Computed values

Formula & Space group & Case & Theory & Result & experimental value \\
\hline
hcp Cd & P63/mmc & - & PBEsol & bulk resistivity at room temperature 8 μΩ·cm & resistivity 7.4 μΩ cm (hcp, polycrystal, 295 K) \\
RhSbAs & Pmn2$_{1}$ & - & r2SCAN+rVV10 & volume 20 Å³ per atom & - \\
KNbB$_{2}$O$_{6}$ & Pmn2$_{1}$ & - & r²SCAN & static relative permittivity 10 & - \\
hexagonal La2O3 & P-3m1 & -1.2% biaxial strain in the (0001) plane & PBE & computed smallest valence-to-conduction band gap at the same k-point 3.945 eV & La2O3 (C-form, Ia-3): optical gap 5.6 eV (film, onset of strong absorption, UV absorption edge) \\
Tl$_{2}$Fe$_{2}$Mo$_{2}$O$_{13}$ & P312 & - & r²SCAN & E$_{form}$ -1.5 eV/atom & - \\
Hg4MnTe5 & I-4 & - & r2SCAN+rVV10 & volume 34 Å³ per atom & - \\
Cs$_{6}$PtTe$_{2}$ & Fm-3m & - & r2SCAN+rVV10 & volume 45 Å³ per atom & - \\
KCuO & I4/mmm & - & r²SCAN & E$_{form}$ -1.1 eV/atom & - \\
IBr$_{2}$Cl & P2$_{1}$/m & - & r²SCAN & electric field gradient V$_{zz}$ at the I site 186.61 10²¹ V/m²; η$_{Q}$(I) 0.10; frequency of the upper ¹²⁷I NQR line 929.3 MHz & - \\
Sr$_{2}$Cu$_{3}$Fe$_{3}$O$_{8}$ & P-3 & - & r²SCAN & volume 16 Å³ per atom & - \\
rhombohedral cesium lead trifluoride & - & - & r2SCAN+rVV10 & computed E$_{gap}$ 4.1 eV & - \\
Ga$_{2}$SeS & R3m & isolated sheet, 1 layer & MACE-MPA-0+D3(BJ) (machine-learned potential) & cleavage energy E$_{cl}$ 0.3 J m-2 & - \\
CdTcI$_{2}$Cl$_{4}$ & P-1 & - & r2SCAN+rVV10 & ferromagnetic stabilization energy relative to the lowest competing magnetic order -29 meV per magnetic atom & - \\
ScNbVB$_{6}$ & P-6m2 & - & r²SCAN & bulk modulus B 244 GPa & - \\
Li$_{2}$AgIn & F-43m & - & PET-OMAD-S (machine-learned potential) & bulk modulus B 49 GPa & - \\
gamma-molybdenum monocarbide & P-6m2 & at 15 GPa & PBEsol & computed E$_{gap}$ 0.0 eV & MoC (NaCl type, Fm-3m) at ambient pressure: band gap 0 eV (a metal, no gap) \\